PBEsol+D3 predicts that antiperovskite Ca3SnO [Pm-3m] has a cell volume V (5 atoms) of 106.8 Å³.